Calculations on Zr2TaC3 (Pnma, orthorhombic) with DFT (r2SCAN) yield an energy above the hull (EAH) of 21 meV atom⁻¹, an E_coh per atom of 7.95 eV/atom, an electronic DOS g(E_F) of 0.23 per eV per atom, a γ_band of 3.24 mJ/(mol K²), a density of 8.97 g/cm^3 and a DFT+SOC formation energy of -0.916 eV/atom.